Computed values

orthorhombic RhCoAs [Pnma]; PBE; cell volume V (Z = 4): 158.0 Å³
cubic Cs16LiAg7Nd8Br48 [Fm-3m]; HSEsol; cell volume V: 11510 Å³; number of atoms in the cell: 320
Ba2SnRuO6 [Fm-3m]; PBE; cell volume V: 558.6 Å³; number of atoms in the cell: 40
LaN2 [C2/c]; r2SCAN; cell volume V (Z = 4): 175.8 Å³